Computed values

Tl$_{5}$Cs$_{2}$SbF$_{10}$ in P4mm was studied in r²SCAN+rVV10, where its net moment equals 0.0 μB per atom.

Within r2SCAN meta-GGA, CdLu$_{3}$ in P6$_{3}$/mmc is found to have a net moment of 0.1 μB per atom.

IrInS$_{3}$ in Pna2$_{1}$ was studied in r2SCAN meta-GGA, where its net moment equals 0.0 μB per atom.

Pd$_{6}$Y$_{2}$B in Fm-3m was studied in r2SCAN meta-GGA, where its net moment equals 0.0 μB per atom.